Calculated properties

[WC] ReSTe (space group F-43m): cell volume V (Z = 16) = 1018 Å³
[DFT (r2SCAN)] wurtzite SiGe (space group P63mc): cell volume V = 85.20 Å³, number of formula units Z = 2
[DFT (r2SCAN)] CdZrF6 (space group Fm-3m): cell volume V (Z = 4) = 606.3 Å³
[DFT (r2SCAN)] Pb2OF2 (space group P42/nmc): cell volume V (20 atoms) = 384.8 Å³
[DFT-PBEsol] ZnHgO2 (space group P3m1): cell volume V = 169.6 Å³, number of formula units Z = 3
[SevenNet-0 (machine-learned potential)] RhFeS4 (space group P21/c): cell volume V (Z = 2) = 174.7 Å³, volume per atom = 14.56 Å³
[DFT (LDA)] ordered CdSe0.5S0.5 (space group Cmmm): cell volume V = 426.1 Å³, number of atoms in the cell = 16, volume per atom = 26.63 Å³
[DFT-PBEsol] NiTiGe half-Heusler: cell volume V = 175.1 Å³, number of atoms in the cell = 12
[optPBE-vdW] ilmenite-type MnZnO3: cell volume V (hexagonal axes, Z = 6) = 304.4 Å³, volume per atom = 10.15 Å³
[r²SCAN+rVV10] PtSb2 (space group P-3m1): cell volume V (Z = 1) = 70.65 Å³, volume per atom = 23.55 Å³
[DFT-PBEsol] Ti2Hf2N3 (space group R3m): cell volume V (hexagonal axes) = 245.9 Å³, number of formula units Z = 3
[DFT-PBEsol] AlAg3S4 (space group Pc): cell volume V (Z = 2) = 340.9 Å³
[DFT-PBEsol] Fe3MnB4 (space group Cm): cell volume V (16 atoms) = 125.1 Å³, volume per atom = 7.820 Å³
[DFT (r2SCAN)] Mo3TaB2C2 (space group Amm2): cell volume V = 168.5 Å³, number of formula units Z = 2
[r²SCAN+U] CoO2H (space group R-3m): cell volume V (hexagonal axes) = 91.08 Å³, number of atoms in the cell = 12
[DFT (r2SCAN)] GaPd2Sc3 (space group P4/mmm): cell volume V = 108.9 Å³, number of atoms in the cell = 6
[DFT (LDA)] RbLi2BaSe4 (space group I4mm): cell volume V (16 atoms) = 386.8 Å³
[DFT (r2SCAN)] Pt5Sc4Y (space group P4/mmm): cell volume V (10 atoms) = 184.4 Å³
[optB88-vdW] ZnB4Pb (space group Pmmm) (remark: doubtful: it relaxed to a cell whose proportions differ from the given one's by over 8%): cell volume V (6 atoms) = 73.49 Å³
[hybrid DFT (HSE06)] InZnRh2 (space group P4/mmm): cell volume V (Z = 1) = 59.34 Å³
[rev-vdW-DF2] γ-GaSe: cell volume V (hexagonal axes) = 298.5 Å³, number of formula units Z = 6, volume per atom = 24.88 Å³
[hybrid DFT (HSE06)] InCdON (space group Pca21): cell volume V = 254.1 Å³, number of formula units Z = 4
[DFT-PBE] ideal β-cristobalite GeO2 (remark: doubtful): cell volume V (24 atoms) = 511.7 Å³, volume per atom = 21.32 Å³
[MACE-MPA-0+D3(BJ) (machine-learned potential)] Sr3HfTi2O9 (space group P4/mmm): cell volume V = 190.7 Å³, number of atoms in the cell = 15, volume per atom = 12.72 Å³
[DFT-PBEsol] Lu2SSe2 (space group Immm): cell volume V (10 atoms) = 250.4 Å³, volume per atom = 25.04 Å³
[r²SCAN+rVV10] Pu3UTl4Te8 (space group R-3m): cell volume V (hexagonal axes) = 1707 Å³, number of atoms in the cell = 48
[DFT-PBEsol] PdMnZr4P2 (space group Pm): cell volume V (8 atoms) = 137.3 Å³
[PET-OMAD-S (machine-learned potential)] YVS4 (space group I41/a): cell volume V (24 atoms) = 499.8 Å³
[DFT-PBEsol] Sn2Au (space group I4/mmm): cell volume V = 137.7 Å³, number of formula units Z = 2
[DFT (r2SCAN)] Ga4Zr3LuLa2 (space group C222): cell volume V = 486.5 Å³, number of formula units Z = 2
[r²SCAN+D3(BJ)] Te2Se (space group C2): cell volume V (Z = 2) = 188.8 Å³, volume per atom = 31.46 Å³
[hybrid DFT (HSE06)] AgCuBa4Si6 (space group Fmm2): cell volume V = 1247 Å³, number of atoms in the cell = 48